First-principles data

(112)-oriented HgSn₁₅S₁₆ surface (Cmc2₁, no. 36)
functional: r2SCAN+rVV10
remark: perhaps lowered by a distortion
surface energy per unit area: 0.44 J/m²